With r2SCAN, we obtain for Os (space group P63/mmc) (at 6 GPa) a resistivity times mean free path, ρλ (in the basal plane) of 6.438 10⁻¹⁶ Ω m² and a resistivity times mean free path, ρλ (along c) of 4.303 10⁻¹⁶ Ω m².

Calculations on pyrochlore Ta₂Hg₂O₇ with r2SCAN (remark: without LO-TO splitting) yield a highest zone-center phonon of 904 cm⁻¹.

Calculations on hexagonal Ir₃NdB₂ (space group P6/mmm, #191) with r2SCAN yield a density of 15.00 g/cm³, an energy above competing phases of 30 meV/atom and a states at Fermi level of 0.37 per eV per atom.

With PBEsol, we obtain for B32 ZnLi a logarithmic mean energy of the phonons that couple of 17.0 meV, a London penetration depth without defects of 30 nm, a coherence length without defects of 2479 nm and a product of λ and the phonons' mean square energy of 254 meV².

With PBEsol+DMFT at 600 K with a fixed double counting, we obtain for orthorhombic Mn₅Zr₅Si₅H₃ (space group Pmmn, #59) (double counting: fixed, kelvin: 600) a magnetic ions' share of the states at the poorer edge of the gap by DMFT, taken as 0 if there is no gap or a wide band sets it of 0.0 %.

With PBE, we obtain for rock-salt NbC (space group Fm-3m, #225) (uniaxially strained by +2.4% along [110]) a density of states within about 0.2 eV of the Fermi level of 0.371 states/eV per atom, a mean Fermi velocity of 7.900 10⁵ m/s, a Drude plasma energy (mean over directions) of 7.456 eV and a resistivity times mean free path, ρλ (mean over directions) of 7.163 10⁻¹⁶ Ω m².

Calculations on a neutral Nb vacancy (site 2 of 5) in Nb7MoN8 (space group Pmm2) (32-atom cell, from the pure elements) with PBEsol yield a formation energy of 2.4 eV.

With PBEsol, we obtain for BaPt2Al2 (space group I4/mmm) a density of 9.34 g/cm³ and a states at Fermi level of 0.48 per eV per atom.